Simulation summary

## Mg6SSe5 in R3, rhombohedral
optB88-vdW results
unit cell volume (hexagonal axes): 950.7 Å³
number of atoms in the cell: 36

## spinel ZnCr2S4 in Fd-3m, cubic
RPBE results
unit cell volume: 1039 Å³
number of atoms in the cell: 56

## NbTa in Cmmm
PBE results
unit cell volume (4 atoms): 72.83 Å³

## Na2SrSnBr6 in R3, rhombohedral
r2SCAN results
unit cell volume (hexagonal axes, Z = 3): 997.1 Å³

## LiNbO3 in C2/m
PET-OMat-S+D3(BJ) (machine-learned potential) results
unit cell volume: 240.8 Å³
number of atoms in the cell: 20

## MnAl2TiO6 in R3, rhombohedral
HISS results
remark: not the ground state
unit cell volume (hexagonal axes): 281.7 Å³
number of atoms in the cell: 30

## BaPbTi2S6 in P4/mmm, tetragonal
MACE-MPA-0 (machine-learned potential) results
unit cell volume (10 atoms): 220.0 Å³

## Cd4Hg4Te3SSe4 in R3m, rhombohedral
PET-OMAD-S (machine-learned potential) results
unit cell volume (hexagonal axes): 1451 Å³
number of formula units Z: 3

## ordered Ga0.8In0.2As in R3m, rhombohedral
PBE results
unit cell volume (hexagonal axes): 748.0 Å³
number of atoms in the cell: 30

## RaNiO3 in P63/mmc, hexagonal
r2SCAN results
unit cell volume (20 atoms): 263.6 Å³

## Cs2CuInCl6 in P-3m1, trigonal
PET-OMAD-S (machine-learned potential) results
unit cell volume: 276.0 Å³
number of atoms in the cell: 10

## KAg3S2 in P-3m1, trigonal
HSE06 results
unit cell volume (Z = 1): 178.6 Å³